With r2SCAN, we obtain for ReBe<sub>22</sub> [#227] an electron occupation of the 5d subshell per rhenium atom of 6.1 and a centroid of the occupied Re 5d PDOS (E<sub>F</sub> = 0) of -3.13 eV.
Calculations on MnNi<sub>4</sub>Sn [#12] with r2SCAN yield an electron occupation of the 5p subshell per tin atom of 3.1 and a centroid of the occupied Sn 5p PDOS (E<sub>F</sub> = 0) of -4.38 eV.